Computed values

CdH2SBr2 in Cmc2_1, no. 36 by r2SCAN+rVV10 → average Bader volume of Cd 18.5 Å^3, average Bader volume of H 5.5 Å^3, average Bader volume of S 26.6 Å^3, average Bader volume of Br 36.1 Å^3
barium fluoride (110) grown on cubic carbon (110), fit 3 by r2SCAN+rVV10 → shortest interatomic distance across the interface 3.11 Å
Al2AsP in I-42d, no. 122, hole carriers by r2SCAN with spin–orbit coupling → thermopower at room temperature for a doping level of 1e+18 cm⁻³ 536 μV K⁻¹, thermopower at room temperature for a doping level of 1e+19 cm⁻³ 342 μV K⁻¹, thermopower at room temperature for a doping level of 1e+20 cm⁻³ 171 μV K⁻¹, thermopower at room temperature for a doping level of 1e+21 cm⁻³ 61 μV K⁻¹
Mg11Ca3 in Immm, no. 71 by r²SCAN → atomic volume 27.3 Å³ per atom
La3Ni2B2N3 in I4/mmm by r²SCAN → mass per unit volume 7.06 g/cc, energy relative to competing phases 14 meV atom⁻¹, cohesive energy E_c 5.93 eV per atom, DOS at the Fermi level 0.35 per eV per atom [measured: density 6.942 g/cm³ (tetragonal, calculated from X-ray cell)]
AgV2O6H in C2/c by r²SCAN → H-site V_zz 0.72 ×10²¹ V/m², η_Q(H) 0.03, H NQCC (absolute value) 0.050 MHz, highest H NQR frequency 0.038 MHz
AgInTeS4 in Imma by r²SCAN → C11 95.5 GPa, C12 40.2 GPa, C13 55.0 GPa, C22 99.3 GPa, C23 56.4 GPa, C33 83.3 GPa
MnHg2CsCl8 in P-1, no. 2 by r2SCAN+U+rVV10 → calculated band-gap energy 1.50 eV
ScMg3Zn8 in P3m1 by r²SCAN → calculated band-gap energy 0.00 eV
Cu4YLaSi4 in Cmmm, no. 65 by r2SCAN+rVV10 → atomic volume 16.2 Å³ per atom
VTl3Li3Cl8 in R-3m, no. 166 by r2SCAN+U+rVV10 → density of states effective mass for electrons 0.38 m_0, N_c at room temperature 6e+18 per cm³, E(next same-spin CB) − E(lowest CB) 1.06 eV, energy of the opposite-spin conduction band minimum above the CBM 0.01 eV, hole effective mass 9.3 m_0, m_h* (DOS) 11 m_0
Ti5GaSi2 in I4/mcm, neutral Ga vacancy, 32-atom cell, from the pure elements by HSE (remark: doubtful: it includes the strain energy of another functional's geometry) → formation energy 3.85 eV